Crystal, Space group, Functional, Cell volume (hexagonal axes) [Å³], Number of formula units Z
KS₂Zr, #166, r2SCAN, 270.2, 3